{"formula": "hexagonal InZrHfC", "sg": "P-6m2, #187", "xc": "DFT-r2SCAN", "bulk modulus [GPa]": 133}
{"formula": "hexagonal AgPd2Co", "sg": "P-6m2, #187", "xc": "DFT-r2SCAN", "bulk modulus [GPa]": 156}
{"formula": "orthorhombic NiCeC2", "sg": "Amm2, #38", "xc": "PET-OMat, Reuss's bound at 300 K, on a structure that the potential relaxed and DFT didn't", "bulk modulus [GPa]": 142}
{"formula": "Sc3Zn2Ga3", "sg": "Cmcm", "xc": "DFT-r2SCAN", "bulk modulus [GPa]": 90}
{"formula": "trigonal AlMoN2", "sg": "P3m1, #156", "xc": "SevenNet-l3i5 (machine-learned potential)", "bulk modulus [GPa]": 220}
{"formula": "Mn2Ni3As", "sg": "R-3m", "xc": "DFT-r2SCAN", "bulk modulus [GPa]": 158}
{"formula": "orthorhombic Pt4Mg3Sc", "sg": "Pmma, #51", "xc": "DFT-r2SCAN", "bulk modulus [GPa]": 138}
{"formula": "LuBiAlTe3", "sg": "P-3m1", "xc": "r2SCAN+D4", "bulk modulus [GPa]": 23}